{"formula": "trigonal MoVC", "sg": "P3m1, No. 156", "case": "on the lattice of TaVC", "xc": "r²SCAN", "θD from the mean sound velocity [K]": 604.3}
{"formula": "KInSe2", "sg": "I4/mcm", "xc": "PBEsol", "θD from the mean sound velocity [K]": 187.2}